Calculated properties

| formula | theory | remark | result |
|---|---|---|---|
| PtSe$_{2}$(0001) deposited on Sb$_{2}$Te$_{2}$Se(0001) | r2SCAN+rVV10 | this method failed a lab check: work of separation | ideal work of separation 0.275 J/m^2 |
| Pm-3n W(100) on Fm-3m MgS(100) | r2SCAN+rVV10 | this method failed a lab check: work of separation | ideal work of separation 2.17 J/m^2 |
| CoB(001) deposited on MgF$_{2}$(110) | r2SCAN+rVV10 | this method failed a lab check: work of separation | ideal work of separation 0.64 J/m^2 |
| Pm-3m ScF3(110) on Pnma P2O5(100) | r2SCAN+rVV10 | - | ideal work of separation 0.537 J/m^2; minimum atom–atom distance between film and substrate 2.21 Å; interfacial dipole 1.40 eV |
| Pt(111)/Al$_{2}$SiO$_{5}$(101) (andalusite type) stack | r2SCAN+rVV10 | this method failed a lab check: a work of adhesion's change between two substrates | ideal work of separation 0.83 J/m^2; work of adhesion (capped at twice the metal surface energy) 0.83 J/m^2; wetting angle 127 ° |
| TaBO$_{4}$(110) deposited on BaSb$_{2}$O$_{6}$(11-20) | r2SCAN+rVV10 | - | ideal work of separation 1.58 J/m^2; minimum atom–atom distance between film and substrate 1.88 Å; interfacial dipole 1.02 eV |
| P6/mmm YSi2(10-10) on P21/m TiS3(001) | r2SCAN+rVV10 | this method failed a lab check: work of separation | ideal work of separation 0.33 J/m^2 |
| AlGaN$_{2}$(100) [wurtzite (11-20)] deposited on ZnGeN$_{2}$(010) | r2SCAN+rVV10 | - | ideal work of separation 4.56 J/m^2; minimum atom–atom distance between film and substrate 1.86 Å; interfacial dipole -0.69 eV |
| LuNbO$_{4}$(010) deposited on Xe(111) | r2SCAN+rVV10 | - | ideal work of separation 0.19 J/m^2; minimum atom–atom distance between film and substrate 3.54 Å; interfacial dipole 0.16 eV |
| V$_{2}$O$_{5}$(001) deposited on BP(111)B | r2SCAN+rVV10 | - | ideal work of separation 1.53 J/m^2; minimum atom–atom distance between film and substrate 1.32 Å; interfacial dipole 2.14 eV |
| P42/nmc HfO2(001) on F-43m CdSe(110), fit 2 | r2SCAN+rVV10 | - | ideal work of separation 0.550 J/m^2; minimum atom–atom distance between film and substrate 2.26 Å; interfacial dipole 0.0943 eV |
| AgInS$_{2}$(101) deposited on LaP(100) | r2SCAN+rVV10 | - | ideal work of separation 0.90 J/m^2; minimum atom–atom distance between film and substrate 2.42 Å; interfacial dipole 1.15 eV |